Calculated properties

Electrons in cubic barium indium tantalate in Fm-3m, #225 was studied in HSE06 + SOC, where its Seebeck coefficient at 900 K (doping 1e+18 per cm³) equals -873 μV/K, its Seebeck coefficient at 900 K (doping 1e+19 per cm³) equals -675 μV/K, its Seebeck coefficient at 900 K (doping 1e+20 per cm³) equals -477 μV/K and its Seebeck coefficient at 900 K (doping 1e+21 per cm³) equals -279 μV/K. Within HSE06 + SOC, electrons in Cs2Pt3Se4 in Fmmm is found to have a Seebeck coefficient at 900 K (doping 1e+18 per cm³) of -742 μV/K, a Seebeck coefficient at 900 K (doping 1e+19 per cm³) of -544 μV/K, a Seebeck coefficient at 900 K (doping 1e+20 per cm³) of -346 μV/K and a Seebeck coefficient at 900 K (doping 1e+21 per cm³) of -148 μV/K. Electrons in tetragonal GeP4SnZn2 in I-4, #82 was studied in r2SCAN + SOC, where its Seebeck coefficient at 900 K (doping 1e+18 per cm³) equals -678 μV/K, its Seebeck coefficient at 900 K (doping 1e+19 per cm³) equals -482 μV/K, its Seebeck coefficient at 900 K (doping 1e+20 per cm³) equals -298 μV/K and its Seebeck coefficient at 900 K (doping 1e+21 per cm³) equals -149 μV/K. Electrons in γ-GaSe in R3m was studied in r2SCAN + SOC, where its Seebeck coefficient at 900 K (doping 1e+18 per cm³) equals -682 μV/K, its Seebeck coefficient at 900 K (doping 1e+19 per cm³) equals -485 μV/K, its Seebeck coefficient at 900 K (doping 1e+20 per cm³) equals -292 μV/K and its Seebeck coefficient at 900 K (doping 1e+21 per cm³) equals -122 μV/K. Within r2SCAN + SOC, electrons in stannite CZGS (remark: The undoped crystal's own electrons and holes change the coefficient by 10 μV/K or more up to 10¹⁸ per cm³ at 900 K, and the second set's often at heavier doping and lower temperature too. Those values hang on the gap, and on giving electrons and holes the same relaxation time. r2SCAN usually makes a gap too narrow. HSE06 gives these bands a gap of 1.64 eV) is found to have a Seebeck coefficient at 900 K (doping 1e+18 per cm³) of -413 μV/K, a Seebeck coefficient at 900 K (doping 1e+19 per cm³) of -339 μV/K, a Seebeck coefficient at 900 K (doping 1e+20 per cm³) of -192 μV/K and a Seebeck coefficient at 900 K (doping 1e+21 per cm³) of -86 μV/K. Holes in monoclinic BeSe2Zn in Cm, #8 was studied in HSE06 + SOC, where its Seebeck coefficient at 900 K (doping 1e+18 per cm³) equals 646 μV/K, its Seebeck coefficient at 900 K (doping 1e+19 per cm³) equals 449 μV/K, its Seebeck coefficient at 900 K (doping 1e+20 per cm³) equals 264 μV/K and its Seebeck coefficient at 900 K (doping 1e+21 per cm³) equals 119 μV/K. Holes in tetragonal ordered ZnTe0.5Se0.5 in P-4m2, #115 was studied in HSE06 + SOC, where its Seebeck coefficient at 900 K (doping 1e+18 per cm³) equals 616 μV/K, its Seebeck coefficient at 900 K (doping 1e+19 per cm³) equals 420 μV/K, its Seebeck coefficient at 900 K (doping 1e+20 per cm³) equals 238 μV/K and its Seebeck coefficient at 900 K (doping 1e+21 per cm³) equals 104 μV/K. Within r2SCAN + SOC, electrons in tetragonal CdSb2 in I4_122, #98 (remark: The undoped crystal's own electrons and holes change the coefficient by 10 μV/K or more up to 10¹⁸ per cm³ at 300 K, up to 10¹⁹ at 600 K and up to 10¹⁹ at 900 K, and the second set's often at heavier doping and lower temperature too. Those values hang on the gap, and on giving electrons and holes the same relaxation time. r2SCAN usually makes a gap too narrow. HSE06 gives these bands a gap of 0.34 eV) is found to have a Seebeck coefficient at 900 K (doping 1e+18 per cm³) of -85 μV/K, a Seebeck coefficient at 900 K (doping 1e+19 per cm³) of -124 μV/K and a Seebeck coefficient at 900 K (doping 1e+20 per cm³) of -109 μV/K. Within r2SCAN + SOC, holes in rhombohedral yttrium orthoaluminate in R-3c, #167 is found to have a Seebeck coefficient at 900 K (doping 1e+18 per cm³) of 821 μV/K, a Seebeck coefficient at 900 K (doping 1e+19 per cm³) of 623 μV/K, a Seebeck coefficient at 900 K (doping 1e+20 per cm³) of 426 μV/K and a Seebeck coefficient at 900 K (doping 1e+21 per cm³) of 244 μV/K. Within HSE06 + SOC, holes in monoclinic AsBa2SbSn in P2_1/m, #11 is found to have a Seebeck coefficient at 900 K (doping 1e+18 per cm³) of -141 μV/K, a Seebeck coefficient at 900 K (doping 1e+19 per cm³) of -10 μV/K, a Seebeck coefficient at 900 K (doping 1e+20 per cm³) of 196 μV/K and a Seebeck coefficient at 900 K (doping 1e+21 per cm³) of 48 μV/K. Electrons in half-Heusler NiSbSc in F-43m, #216 was studied in r2SCAN + SOC (remark: The undoped crystal's own electrons and holes change the coefficient by 10 μV/K or more up to 10¹⁸ per cm³ at 300 K, up to 10¹⁹ at 600 K and up to 10²⁰ at 900 K, and the second set's often at heavier doping and lower temperature too. Those values, of which some even have their sign reversed, hang on the gap, and on giving electrons and holes the same relaxation time. HSE06 gives these bands a gap of 0.35 eV), where its Seebeck coefficient at 900 K (doping 1e+18 per cm³) equals 25 μV/K, its Seebeck coefficient at 900 K (doping 1e+19 per cm³) equals -18 μV/K, its Seebeck coefficient at 900 K (doping 1e+20 per cm³) equals -250 μV/K and its Seebeck coefficient at 900 K (doping 1e+21 per cm³) equals -158 μV/K. Within r2SCAN + SOC, holes in tetragonal GeP4SiZn2 in I-4, #82 is found to have a Seebeck coefficient at 900 K (doping 1e+18 per cm³) of 693 μV/K, a Seebeck coefficient at 900 K (doping 1e+19 per cm³) of 496 μV/K, a Seebeck coefficient at 900 K (doping 1e+20 per cm³) of 301 μV/K and a Seebeck coefficient at 900 K (doping 1e+21 per cm³) of 129 μV/K. Holes in monoclinic AsGe3P2 in C2/m, #12 was studied in r2SCAN + SOC (remark: The undoped crystal's own electrons and holes change the coefficient by 10 μV/K or more up to 10¹⁹ per cm³ at 900 K, and the second set's often at heavier doping and lower temperature too. Those values hang on the gap, and on giving electrons and holes the same relaxation time. r2SCAN usually makes a gap too narrow. HSE06 gives these bands a gap of 1.07 eV), where its Seebeck coefficient at 900 K (doping 1e+18 per cm³) equals 178 μV/K, its Seebeck coefficient at 900 K (doping 1e+19 per cm³) equals 377 μV/K, its Seebeck coefficient at 900 K (doping 1e+20 per cm³) equals 201 μV/K and its Seebeck coefficient at 900 K (doping 1e+21 per cm³) equals 54 μV/K. Holes in rhombohedral B2BaO7Sb2 in R32, #155 was studied in r2SCAN + SOC, where its Seebeck coefficient at 900 K (doping 1e+18 per cm³) equals 666 μV/K, its Seebeck coefficient at 900 K (doping 1e+19 per cm³) equals 468 μV/K, its Seebeck coefficient at 900 K (doping 1e+20 per cm³) equals 273 μV/K and its Seebeck coefficient at 900 K (doping 1e+21 per cm³) equals 98 μV/K. Holes in orthorhombic As2CaMgSr in Cmc2_1, #36 was studied in r2SCAN + SOC, where its Seebeck coefficient at 900 K (doping 1e+18 per cm³) equals 586 μV/K, its Seebeck coefficient at 900 K (doping 1e+19 per cm³) equals 390 μV/K, its Seebeck coefficient at 900 K (doping 1e+20 per cm³) equals 210 μV/K and its Seebeck coefficient at 900 K (doping 1e+21 per cm³) equals 93 μV/K.